formula; space group; case; theory; remark; result; experiment
NiP₄O₁₁; P-1, triclinic; -; r²SCAN+U; -; formation energy per atom -2.22 eV per atom; -
Sn₂TeS₃; C2/m, monoclinic; Te_{Sn}, at (0, 0.25, 0), Wyckoff 4g, synthesis conditions most conducive to this defect; r²SCAN+rVV10 with HSE06 band edges; further charges may be stable; formation energy (E_F = E_g/2) 0.59 eV; -
alpha-quartz SiO₂; P3₂21, trigonal; at a temperature of 600 K; DFT-r2SCAN; -; "lattice thermal conductivity 3.2 W/(m·K); isotopically pure lattice thermal conductivity 3.2 W/(m·K); phonon thermal conductivity for a grain size of 100 nm 3.0 W/(m·K); phonon thermal diffusivity D_ph 1.2 mm²/s; volumetric heat capacity at constant volume 2.72 MJ/(m³ K); anharmonic phonon linewidth as a percentage of phonon frequency (weighted by heat capacity) 4.3"; -
Co2Fe4Ni3; C2/m; -; DFT-PBEsol; -; magnetic moment 1.65 μB/atom; -
Ag₅IF₄; C2/m, monoclinic; -; DFT-r2SCAN; -; mean atomic volume 16.6 Å³/atom; -
Zr₆CN₃; R3, rhombohedral; -; DFT-r2SCAN; -; bulk modulus K 199 GPa; -
AlInS₂; C2/c, monoclinic; negative charge carriers (e⁻); HSE06 + SOC; -; "S (600 K, doping 1e+18 cm⁻³) -424 μV/K; S (600 K, doping 1e+19 cm⁻³) -233 μV/K; S (600 K, doping 1e+20 cm⁻³) -87 μV/K"; -
Zr₂ScP₃; Pnma, orthorhombic; -; DFT-r2SCAN; -; "unscreened free-carrier plasma energy ħω_p 4.99 eV; minimum unscreened plasma energy over polarizations 4.47 eV; lowest volume plasmon energy E_p 18.40 eV; total solar absorptance of an opaque surface 47 %; VLT (10 nm film) 43 %; width of the hyperbolic frequency range 0.00 eV"; -
Ruddlesden-Popper Al₂La₂SrO₇; -; -; DFT-r2SCAN; without LO-TO splitting; highest phonon wavenumber at q = 0 (without LO–TO splitting) 759 cm⁻¹; -
FeNd₃O₆; Cmc2₁, orthorhombic; -; r²SCAN+U; -; "V_zz(Fe) -4.68 ×10²¹ V/m²; (V_xx − V_yy)/V_zz at the Fe site 0.23"; -
La2Rh5P2; P4/mmm; -; DFT-r2SCAN; -; "plasma frequency ω_p 3.31 eV; v_F,rms 5.51 ×10⁵ m/s; product of electrical resistivity ρ and carrier mean free path λ 26.7 ×10⁻¹⁶ Ω m²; smallest intraband plasma frequency 3.28 eV; largest principal plasma frequency 3.38 eV; product of resistivity and electron mean free path along the most favourable axis 26.0 ×10⁻¹⁶ Ω m²"; -
MnCrMo; Imma, orthorhombic; -; DFT-r2SCAN; -; "interband part of Im ε(ω) at a photon energy of 0.5 eV 96; interband part of Im ε(ω) at a photon energy of 0.75 eV 59; interband part of Im ε(ω) at a photon energy of 1 eV 50; interband part of Im ε(ω) at a photon energy of 1.25 eV 42; interband part of Im ε(ω) at a photon energy of 1.5 eV 41; interband part of Im ε(ω) at a photon energy of 2 eV 37"; -
Cr23C6-type Co₂₃B₆; -; (111) facet, outermost layer 3 Co, subsurface 3 Co and 3 B; DFT-r2SCAN; -; surface energy γ 2.40 J/m2; -
crystalline NbRu on top of amorphous ZrO₂; -; -; DFT-r2SCAN; a learned potential made the glass; "work function Φ of the detached electrode 4.074 eV; unrelaxed interfacial separation energy per unit area 3.542 J/m2"; -
ZnCuNa₂F₈; Cmmm, orthorhombic; -; DFT-r2SCAN; -; mean atomic volume 12.4 Å³/atom; -
Sr2MnSb2; Pnma; (100) surface, ending in half a plane of Sb over 2 Sb and Mn, from the bulk band edges; r²SCAN+rVV10; -; CBM depth below vacuum 3.89 eV; -
Mg₂NaRbAs₂; P4mm, tetragonal; -; DFT-PBEsol; doubtful; static relative permittivity 14.9; -
Ag2CdSnSe2S2; C2; -; r²SCAN, harmonic; -; "lowest zone-centre optical mode frequency calculated with r2SCAN (negative if imaginary) 30 cm⁻¹; highest Γ-point phonon frequency without LO-TO splitting (r2SCAN) 325 cm⁻¹; r2SCAN frequency of the softest cell-doubling mode (imaginary shown as negative) 20 cm⁻¹; r²SCAN minimum phonon frequency (negative if imaginary, otherwise set to 0) 0 cm⁻¹; highest r2SCAN phonon frequency 342 cm⁻¹; mean vibrational frequency from the r²SCAN functional 142 cm⁻¹"; -
ScCoSr₂AsO₃; P4/nmm, tetragonal; -; DFT-r2SCAN; -; mean atomic volume 15.8 Å³/atom; -
CuAg₂LiCl₄; Pmn2₁, orthorhombic; -; DFT-r2SCAN; -; "mean Bader effective charge Q_B of Li 0.90 e; mean Bader effective charge Q_B of Ag 0.58 e; mean Bader effective charge Q_B of Cu 0.65 e; mean Bader effective charge Q_B of Cl -0.68 e"; -
Re₂Cs₃OF₁₀; I4/mmm, tetragonal; -; DFT-r2SCAN; -; "avg. Bader vol. (Cs) 35.3 Å3; avg. Bader vol. (Re) 10.9 Å3; avg. Bader vol. (O) 15.1 Å3; avg. Bader vol. (F) 16.5 Å3"; -
CsLi6NbO6; R-3m; -; DFT-r2SCAN; -; mean atomic volume 10.5 Å³/atom; -
Ca6Sn2ON; Fm-3m; -; DFT-r2SCAN; -; "ε′(633 nm) 8.2; dielectric loss factor ε″ at 633 nm wavelength 2.3"; -
KSb₂Se₄; P-1, triclinic; -; r²SCAN+rVV10; -; formation energy per atom -0.57 eV per atom; -
Cs2HgSn3Se8; P212121; -; r²SCAN+rVV10; -; "E_above_hull 0.0 meV/atom; cohesive energy per atom 3.17 eV per atom; mass per unit volume 5.17 g/cc; DFT+SOC formation energy -0.722 eV per atom"; density = 5.194 g/cm³ (orthorhombic, X-ray)
Pb₃Ge₂HgTe₆; C2/m, monoclinic; -; DFT-r2SCAN; -; lowest Γ-point phonon frequency excluding acoustic modes (imaginary reported as negative) -56.07 cm⁻¹; -
Co3Al2B2; Cmmm; (110) surface, ending in Al over B; DFT-r2SCAN; -; sphere-integrated magnetic moment of the topmost cobalt atoms 1.08 μ_B; -
V₃LiO₆; P1, triclinic; -; r²SCAN+U; -; largest spin magnetic moment in an atom-centered sphere 1.44 μ_B; -
RuCoMn₆; Cmmm, orthorhombic; -; DFT-r2SCAN; -; "size of the Ru NMR quadrupolar coupling C_Q 8.81 MHz; maximum ruthenium nuclear quadrupole resonance (NQR) frequency 2.64 MHz"; -
Pt₂Ni₅Nb; Pbam, orthorhombic; -; DFT-r2SCAN; -; "saturation magnetic polarisation J_s 0.23 T; spin polarization at the Fermi level -44 %"; -
Hf2Pt9Sb; P4/mmm; -; DFT-r2SCAN; -; "λ at the reflectance dip 740 nm; reflectance at the dip 51 %"; -
Au₃GeSb₂; I4/mmm, tetragonal; -; DFT-r2SCAN; -; "unscreened free-carrier plasma energy ħω_p 8.14 eV; minimum unscreened plasma energy over polarizations 5.44 eV; lowest volume plasmon energy E_p 9.93 eV; localized surface plasmon resonance quality factor −ε_1/ε_2 at 633 nm 1.4; total solar absorptance of an opaque surface 16 %; VLT (10 nm film) 16 %"; -